1. HfTi2Ni2Pd2As4 (space group Pm): HSE06+SOC intrinsic conductivity normalised by the scattering time τ along the axis of highest σ at 300 K 23 ×10¹⁸ per Ω m s, intrinsic conductivity normalised by the scattering time τ along the axis of highest σ at 600 K 27 ×10¹⁸ per Ω m s, intrinsic conductivity normalised by the scattering time τ along the axis of highest σ at 900 K 33 ×10¹⁸ per Ω m s, σ_2/τ (undoped, 300 K) 12 ×10¹⁸ per Ω m s, σ_2/τ (undoped, 600 K) 15 ×10¹⁸ per Ω m s, σ_2/τ (undoped, 900 K) 19 ×10¹⁸ per Ω m s
2. HfPtGe (hafnium platinum germanide) (space group Pnma): HSE06+SOC ratio of c-axis electrical conductivity to relaxation time at 300 K without doping 7.2 ×10¹⁸ per Ω m s, ratio of c-axis electrical conductivity to relaxation time at 600 K without doping 12 ×10¹⁸ per Ω m s, ratio of c-axis electrical conductivity to relaxation time at 900 K without doping 18 ×10¹⁸ per Ω m s
3. BaAg2SnSe2S2 (space group C2): r2SCAN+SOC (remark: The undoped crystal's own electrons and holes change the coefficient by 10 μV/K or more up to 10¹⁸ per cm³ at 900 K, and the second set's often at heavier doping and lower temperature too. Those values hang on the gap, and on giving electrons and holes the same relaxation time. r2SCAN usually makes a gap too narrow. HSE06 gives these bands a gap of 1.14 eV) intrinsic electrical conductivity divided by the relaxation time at 300 K 5.7e-06 ×10¹⁸ per Ω m s, intrinsic electrical conductivity divided by the relaxation time at 600 K 0.0064 ×10¹⁸ per Ω m s, intrinsic electrical conductivity divided by the relaxation time at 900 K 0.083 ×10¹⁸ per Ω m s
4. AlSb (aluminum antimonide) (space group P42/mnm): r2SCAN+SOC (remark: The undoped crystal's own electrons and holes change the coefficient by 10 μV/K or more up to 10¹⁸ per cm³ at 900 K, and the second set's often at heavier doping and lower temperature too. Those values hang on the gap, and on giving electrons and holes the same relaxation time. r2SCAN usually makes a gap too narrow. HSE06 gives these bands a gap of 1.12 eV) undoped electrical conductivity over relaxation time along the a axis at 600 K 0.00064 ×10¹⁸ per Ω m s, undoped electrical conductivity over relaxation time along the a axis at 900 K 0.023 ×10¹⁸ per Ω m s, ratio of c-axis electrical conductivity to relaxation time at 600 K without doping 0.00040 ×10¹⁸ per Ω m s, ratio of c-axis electrical conductivity to relaxation time at 900 K without doping 0.018 ×10¹⁸ per Ω m s
5. Mg3HfTi2N6 (magnesium hafnium titanium nitride) (space group C2/m): r2SCAN+SOC (remark: The undoped crystal's own electrons and holes change the coefficient by 10 μV/K or more up to 10¹⁹ per cm³ at 900 K, and the second set's often at heavier doping and lower temperature too. Those values hang on the gap, and on giving electrons and holes the same relaxation time. r2SCAN usually makes a gap too narrow. HSE06 gives these bands a gap of 1.49 eV) intrinsic electrical conductivity divided by the relaxation time at 600 K 0.0022 ×10¹⁸ per Ω m s, intrinsic electrical conductivity divided by the relaxation time at 900 K 0.068 ×10¹⁸ per Ω m s
6. Sc2SnTe4 (scandium tin telluride) (space group C2/m): r2SCAN+SOC (remark: The undoped crystal's own electrons and holes change the coefficient by 10 μV/K or more up to 10¹⁹ per cm³ at 300 K, up to 10²⁰ at 600 K and up to 10²⁰ at 900 K, and the second set's often at heavier doping and lower temperature too. Those values, of which some even have their sign reversed, hang on the gap, and on giving electrons and holes the same relaxation time. r2SCAN usually makes a gap too narrow. HSE06 gives these bands a gap of 0.27 eV) intrinsic electrical conductivity divided by the relaxation time at 300 K 0.92 ×10¹⁸ per Ω m s, intrinsic electrical conductivity divided by the relaxation time at 600 K 3.4 ×10¹⁸ per Ω m s, intrinsic electrical conductivity divided by the relaxation time at 900 K 6.8 ×10¹⁸ per Ω m s
7. Bi3CuS5 (bismuth copper sulfide) (space group C2/m): r2SCAN+SOC (remark: The undoped crystal's own electrons and holes change the coefficient by 10 μV/K or more up to 10¹⁹ per cm³ at 300 K, up to 10²⁰ at 600 K and up to 10²⁰ at 900 K, and the second set's often at heavier doping and lower temperature too. Those values, of which some even have their sign reversed, hang on the gap, and on giving electrons and holes the same relaxation time. r2SCAN usually makes a gap too narrow. HSE06 gives these bands a gap of 0.38 eV) intrinsic electrical conductivity divided by the relaxation time at 300 K 0.38 ×10¹⁸ per Ω m s, intrinsic electrical conductivity divided by the relaxation time at 600 K 2.3 ×10¹⁸ per Ω m s, intrinsic electrical conductivity divided by the relaxation time at 900 K 5.0 ×10¹⁸ per Ω m s
8. SbSiSe3 (space group R-3): HSE06+SOC undoped electrical conductivity over relaxation time along the a axis at 600 K 0.00075 ×10¹⁸ per Ω m s, undoped electrical conductivity over relaxation time along the a axis at 900 K 0.023 ×10¹⁸ per Ω m s, ratio of c-axis electrical conductivity to relaxation time at 600 K without doping 0.00051 ×10¹⁸ per Ω m s, ratio of c-axis electrical conductivity to relaxation time at 900 K without doping 0.016 ×10¹⁸ per Ω m s
9. TiSe5 (space group Cmcm): r2SCAN+SOC (remark: The undoped crystal's own electrons and holes change the coefficient by 10 μV/K or more up to 10¹⁹ per cm³ at 300 K, up to 10¹⁹ at 600 K and up to 10²⁰ at 900 K, and the second set's often at heavier doping and lower temperature too. Those values, of which some even have their sign reversed, hang on the gap, and on giving electrons and holes the same relaxation time. r2SCAN usually makes a gap too narrow) undoped electrical conductivity over relaxation time along the a axis at 300 K 2.5 ×10¹⁸ per Ω m s, undoped electrical conductivity over relaxation time along the a axis at 600 K 14 ×10¹⁸ per Ω m s, undoped electrical conductivity over relaxation time along the a axis at 900 K 27 ×10¹⁸ per Ω m s, b-axis electrical conductivity per relaxation time σ/τ of the undoped material at 300 K 0.018 ×10¹⁸ per Ω m s, b-axis electrical conductivity per relaxation time σ/τ of the undoped material at 600 K 0.090 ×10¹⁸ per Ω m s, b-axis electrical conductivity per relaxation time σ/τ of the undoped material at 900 K 0.20 ×10¹⁸ per Ω m s
10. NaP15 (space group P-1): r2SCAN+SOC intrinsic conductivity normalised by the scattering time τ along the axis of highest σ at 900 K 0.0014 ×10¹⁸ per Ω m s, σ_2/τ (undoped, 900 K) 0.00065 ×10¹⁸ per Ω m s, relaxation-time-normalized conductivity at 900 K (undoped, third-highest principal value) 0.00044 ×10¹⁸ per Ω m s
11. Ag2HgGeSe3S (space group Cm): r2SCAN+SOC (remark: The undoped crystal's own electrons and holes change the coefficient by 10 μV/K or more up to 10¹⁹ per cm³ at 600 K and up to 10²⁰ at 900 K, and the second set's often at heavier doping and lower temperature too. Those values, of which some even have their sign reversed, hang on the gap, and on giving electrons and holes the same relaxation time. r2SCAN usually makes a gap too narrow. HSE06 gives these bands a gap of 0.82 eV) intrinsic electrical conductivity divided by the relaxation time at 300 K 0.0029 ×10¹⁸ per Ω m s, intrinsic electrical conductivity divided by the relaxation time at 600 K 0.19 ×10¹⁸ per Ω m s, intrinsic electrical conductivity divided by the relaxation time at 900 K 0.93 ×10¹⁸ per Ω m s
12. BaInAsO (space group Pmc21): HSE06+SOC intrinsic electrical conductivity divided by the relaxation time at 600 K 0.00014 ×10¹⁸ per Ω m s, intrinsic electrical conductivity divided by the relaxation time at 900 K 0.0086 ×10¹⁸ per Ω m s
13. omeiite (OsAs2) (space group Pnnm): HSE06+SOC intrinsic electrical conductivity divided by the relaxation time at 600 K 0.00010 ×10¹⁸ per Ω m s, intrinsic electrical conductivity divided by the relaxation time at 900 K 0.0098 ×10¹⁸ per Ω m s
14. LiGe (lithium germanide) (space group I41/a): HSE06+SOC undoped electrical conductivity over relaxation time along the a axis at 300 K 21 ×10¹⁸ per Ω m s, undoped electrical conductivity over relaxation time along the a axis at 600 K 25 ×10¹⁸ per Ω m s, undoped electrical conductivity over relaxation time along the a axis at 900 K 31 ×10¹⁸ per Ω m s, ratio of c-axis electrical conductivity to relaxation time at 300 K without doping 17 ×10¹⁸ per Ω m s, ratio of c-axis electrical conductivity to relaxation time at 600 K without doping 22 ×10¹⁸ per Ω m s, ratio of c-axis electrical conductivity to relaxation time at 900 K without doping 29 ×10¹⁸ per Ω m s
15. BiInO4 (bismuth indium oxide) (space group P2/c): r2SCAN+SOC (remark: The undoped crystal's own electrons and holes change the coefficient by 10 μV/K or more up to 10¹⁹ per cm³ at 300 K, up to 10²⁰ at 600 K and up to 10²¹ at 900 K, and the second set's often at heavier doping and lower temperature too. Those values, of which some even have their sign reversed, hang on the gap, and on giving electrons and holes the same relaxation time. r2SCAN usually makes a gap too narrow. HSE06 gives these bands a gap of 1.16 eV) relaxation-time-normalized conductivity at 300 K (undoped, third-highest principal value) 0.035 ×10¹⁸ per Ω m s, relaxation-time-normalized conductivity at 600 K (undoped, third-highest principal value) 1.0 ×10¹⁸ per Ω m s, relaxation-time-normalized conductivity at 900 K (undoped, third-highest principal value) 3.2 ×10¹⁸ per Ω m s
16. Ba2SnSbP (space group P21/m): r2SCAN+SOC (remark: The undoped crystal's own electrons and holes change the coefficient by 10 μV/K or more up to 10¹⁹ per cm³ at 300 K, up to 10²⁰ at 600 K and up to 10²⁰ at 900 K, and the second set's often at heavier doping and lower temperature too. Those values, of which some even have their sign reversed, hang on the gap, and on giving electrons and holes the same relaxation time. r2SCAN usually makes a gap too narrow. HSE06 gives these bands a gap of 0.23 eV) relaxation-time-normalized conductivity at 300 K (undoped, third-highest principal value) 0.14 ×10¹⁸ per Ω m s, relaxation-time-normalized conductivity at 600 K (undoped, third-highest principal value) 0.69 ×10¹⁸ per Ω m s, relaxation-time-normalized conductivity at 900 K (undoped, third-highest principal value) 1.3 ×10¹⁸ per Ω m s
17. Ba-Sn compound BaSn (space group Cmcm): HSE06+SOC ratio of c-axis electrical conductivity to relaxation time at 300 K without doping 100 ×10¹⁸ per Ω m s, ratio of c-axis electrical conductivity to relaxation time at 600 K without doping 100 ×10¹⁸ per Ω m s, ratio of c-axis electrical conductivity to relaxation time at 900 K without doping 110 ×10¹⁸ per Ω m s
18. K2PdSe2 (potassium palladium selenide) (space group Immm): HSE06+SOC intrinsic electrical conductivity divided by the relaxation time at 900 K 0.00097 ×10¹⁸ per Ω m s
19. ordered Mg0.5Zn0.5SiAs2 (space group I-4): HSE06+SOC undoped electrical conductivity over relaxation time along the a axis at 900 K 9.9e-05 ×10¹⁸ per Ω m s, ratio of c-axis electrical conductivity to relaxation time at 900 K without doping 8.7e-05 ×10¹⁸ per Ω m s
20. SrNiC2 (strontium nickel carbide) (space group Amm2): r2SCAN+SOC (remark: The undoped crystal's own electrons and holes change the coefficient by 10 μV/K or more up to 10¹⁹ per cm³ at 300 K, up to 10²⁰ at 600 K and up to 10²¹ at 900 K, and the second set's often at heavier doping and lower temperature too. Those values, of which some even have their sign reversed, hang on the gap, and on giving electrons and holes the same relaxation time. r2SCAN usually makes a gap too narrow. HSE06 gives these bands a gap of 0.51 eV) ratio of c-axis electrical conductivity to relaxation time at 300 K without doping 0.29 ×10¹⁸ per Ω m s, ratio of c-axis electrical conductivity to relaxation time at 600 K without doping 2.6 ×10¹⁸ per Ω m s, ratio of c-axis electrical conductivity to relaxation time at 900 K without doping 6.7 ×10¹⁸ per Ω m s
21. Ag2O3 (silver oxide) (space group Fdd2): r2SCAN+SOC (remark: The undoped crystal's own electrons and holes change the coefficient by 10 μV/K or more up to 10¹⁹ per cm³ at 600 K and up to 10²⁰ at 900 K, and the second set's often at heavier doping and lower temperature too. Those values, of which some even have their sign reversed, hang on the gap, and on giving electrons and holes the same relaxation time. r2SCAN usually makes a gap too narrow. HSE06 gives these bands a gap of 1.71 eV) intrinsic electrical conductivity divided by the relaxation time at 600 K 0.021 ×10¹⁸ per Ω m s, intrinsic electrical conductivity divided by the relaxation time at 900 K 0.34 ×10¹⁸ per Ω m s
22. Ba-Mg-Bi compound Ba2MgBi2 (space group Cmc21): r2SCAN+SOC (remark: The undoped crystal's own electrons and holes change the coefficient by 10 μV/K or more up to 10¹⁸ per cm³ at 600 K and up to 10¹⁹ at 900 K, and the second set's often at heavier doping and lower temperature too. Those values hang on the gap, and on giving electrons and holes the same relaxation time. r2SCAN usually makes a gap too narrow. HSE06 gives these bands a gap of 0.47 eV) intrinsic electrical conductivity divided by the relaxation time at 300 K 0.00011 ×10¹⁸ per Ω m s, intrinsic electrical conductivity divided by the relaxation time at 600 K 0.033 ×10¹⁸ per Ω m s, intrinsic electrical conductivity divided by the relaxation time at 900 K 0.29 ×10¹⁸ per Ω m s
23. Na3AlAs2 (space group Ibam): r2SCAN+SOC intrinsic electrical conductivity divided by the relaxation time at 900 K 0.0011 ×10¹⁸ per Ω m s
24. B32 NaIn: HSE06+SOC intrinsic electrical conductivity divided by the relaxation time at 300 K 170 ×10¹⁸ per Ω m s, intrinsic electrical conductivity divided by the relaxation time at 600 K 180 ×10¹⁸ per Ω m s, intrinsic electrical conductivity divided by the relaxation time at 900 K 180 ×10¹⁸ per Ω m s
25. CrB-type NbB: HSE06+SOC intrinsic electrical conductivity divided by the relaxation time at 300 K 500 ×10¹⁸ per Ω m s, intrinsic electrical conductivity divided by the relaxation time at 600 K 490 ×10¹⁸ per Ω m s, intrinsic electrical conductivity divided by the relaxation time at 900 K 490 ×10¹⁸ per Ω m s
26. AgPdO2 (silver palladium oxide) (space group P2/m): r2SCAN+SOC (remark: The undoped crystal's own electrons and holes change the coefficient by 10 μV/K or more up to 10¹⁸ per cm³ at 300 K, up to 10²⁰ at 600 K and up to 10²¹ at 900 K, and the second set's often at heavier doping and lower temperature too. Those values, of which some even have their sign reversed, hang on the gap, and on giving electrons and holes the same relaxation time. r2SCAN usually makes a gap too narrow. HSE06 gives these bands a gap of 1.23 eV) intrinsic electrical conductivity divided by the relaxation time at 300 K 0.035 ×10¹⁸ per Ω m s, intrinsic electrical conductivity divided by the relaxation time at 600 K 1.1 ×10¹⁸ per Ω m s, intrinsic electrical conductivity divided by the relaxation time at 900 K 4.1 ×10¹⁸ per Ω m s
27. rhombohedral Bi (space group R-3m): HSE06+SOC intrinsic electrical conductivity divided by the relaxation time at 300 K 5.5 ×10¹⁸ per Ω m s, intrinsic electrical conductivity divided by the relaxation time at 600 K 10 ×10¹⁸ per Ω m s, intrinsic electrical conductivity divided by the relaxation time at 900 K 19 ×10¹⁸ per Ω m s
28. 3R-MoSeS (space group R3m): HSE06+SOC intrinsic electrical conductivity divided by the relaxation time at 900 K 0.0028 ×10¹⁸ per Ω m s
29. AgBiZnO4 (silver bismuth zinc oxide) (space group Imma): HSE06+SOC ratio of c-axis electrical conductivity to relaxation time at 300 K without doping 0.0052 ×10¹⁸ per Ω m s, ratio of c-axis electrical conductivity to relaxation time at 600 K without doping 0.47 ×10¹⁸ per Ω m s, ratio of c-axis electrical conductivity to relaxation time at 900 K without doping 2.2 ×10¹⁸ per Ω m s
30. BiAs2S4 (space group P1): r2SCAN+SOC (remark: The undoped crystal's own electrons and holes change the coefficient by 10 μV/K or more up to 10¹⁸ per cm³ at 900 K, and the second set's often at heavier doping and lower temperature too. Those values hang on the gap, and on giving electrons and holes the same relaxation time. r2SCAN usually makes a gap too narrow. HSE06 gives these bands a gap of 1.36 eV) intrinsic conductivity normalised by the scattering time τ along the axis of highest σ at 600 K 0.00053 ×10¹⁸ per Ω m s, intrinsic conductivity normalised by the scattering time τ along the axis of highest σ at 900 K 0.023 ×10¹⁸ per Ω m s, σ_2/τ (undoped, 600 K) 0.00031 ×10¹⁸ per Ω m s, σ_2/τ (undoped, 900 K) 0.014 ×10¹⁸ per Ω m s, relaxation-time-normalized conductivity at 600 K (undoped, third-highest principal value) 0.00020 ×10¹⁸ per Ω m s, relaxation-time-normalized conductivity at 900 K (undoped, third-highest principal value) 0.0091 ×10¹⁸ per Ω m s
31. gray As: r2SCAN+SOC (remark: The undoped crystal's own electrons and holes change the coefficient by 10 μV/K or more up to 10²⁰ per cm³ at 300 K, up to 10²¹ at 600 K and up to 10²¹ at 900 K, and the second set's often at heavier doping and lower temperature too. Those values hang on the overlap, and on giving electrons and holes the same relaxation time. r2SCAN can close a real gap. HSE06 gives these bands no gap) undoped electrical conductivity over relaxation time along the a axis at 300 K 130 ×10¹⁸ per Ω m s, undoped electrical conductivity over relaxation time along the a axis at 600 K 130 ×10¹⁸ per Ω m s, undoped electrical conductivity over relaxation time along the a axis at 900 K 140 ×10¹⁸ per Ω m s, ratio of c-axis electrical conductivity to relaxation time at 300 K without doping 120 ×10¹⁸ per Ω m s, ratio of c-axis electrical conductivity to relaxation time at 600 K without doping 120 ×10¹⁸ per Ω m s, ratio of c-axis electrical conductivity to relaxation time at 900 K without doping 120 ×10¹⁸ per Ω m s
32. Ag2HgGeS4 (space group I-42m): r2SCAN+SOC (remark: The undoped crystal's own electrons and holes change the coefficient by 10 μV/K or more up to 10¹⁸ per cm³ at 600 K and up to 10¹⁹ at 900 K, and the second set's often at heavier doping and lower temperature too. Those values, of which some even have their sign reversed, hang on the gap, and on giving electrons and holes the same relaxation time. r2SCAN usually makes a gap too narrow. HSE06 gives these bands a gap of 1.22 eV) undoped electrical conductivity over relaxation time along the a axis at 300 K 6.4e-05 ×10¹⁸ per Ω m s, undoped electrical conductivity over relaxation time along the a axis at 600 K 0.038 ×10¹⁸ per Ω m s, undoped electrical conductivity over relaxation time along the a axis at 900 K 0.39 ×10¹⁸ per Ω m s, ratio of c-axis electrical conductivity to relaxation time at 300 K without doping 4.8e-05 ×10¹⁸ per Ω m s, ratio of c-axis electrical conductivity to relaxation time at 600 K without doping 0.027 ×10¹⁸ per Ω m s, ratio of c-axis electrical conductivity to relaxation time at 900 K without doping 0.29 ×10¹⁸ per Ω m s